Formula, Space group, Theory, Remark, Result
Hf₂GeSiO₈, C2/m, r2SCAN+rVV10, -, unit cell volume 251.3 Å³; number of formula units Z 2
Ra3Y4O9, R32, r2SCAN+rVV10, -, unit cell volume (hexagonal axes) 831.8 Å³; number of atoms in the cell 48
MnTe, I4̄m2, PBEsol, -, cell volume (4 atoms) 115.7 Å³
C14 Cr₂Ti, P6₃/mmc, HSE06, -, cell volume V (12 atoms) 155.7 Å³; volume per atom 12.98 Å³
ZnMnNa₂P₂, P4̄m2, SevenNet-0 (machine-learned potential), -, conventional cell volume 111.8 Å³; number of atoms in the cell 6; volume per atom 18.63 Å³
As2S3, P-1, PBE+D3(BJ), -, unit cell volume 472.4 Å³; number of formula units Z 4
V2SnO5, Cmc21, PBE+U, -, unit cell volume (Z = 4) 364.8 Å³; volume per atom 11.40 Å³
ordered In₀.₅Al₀.₅N, Pmm2, LDA, -, unit-cell volume (12 atoms) 150.3 Å³
SnNa₂MgS₄, I4̄, PET-OMat-S (machine-learned potential), doubtful: it relaxed to a cell whose proportions differ from the given one's by over 8%, conventional cell volume 426.6 Å³; number of atoms in the cell 16
PbSn₃Pd₂Ca₂, Cm, PET-OMat-S (machine-learned potential), -, unit cell volume 390.5 Å³; number of atoms in the cell 16; volume per atom 24.41 Å³
ZnSr₂I₆, P1̄, r2SCAN, -, unit cell volume (18 atoms) 775.1 Å³
Cu₂Fe₄YCa₂Ge₆, I4/mmm, r2SCAN, -, cell volume V 509.7 Å³; number of atoms in the cell 30
Cr2IrN, P63/mmc, r2SCAN, -, conventional cell volume 89.92 Å³; number of atoms in the cell 8
Al2GeS, I-42d, r2SCAN, -, conventional cell volume 350.2 Å³; number of atoms in the cell 16
EuCoP, P63/mmc, r2SCAN, -, conventional cell volume (6 atoms) 110.3 Å³
ScSH, P6̄m2, r2SCAN, -, unit cell volume 37.36 Å³; number of formula units Z 1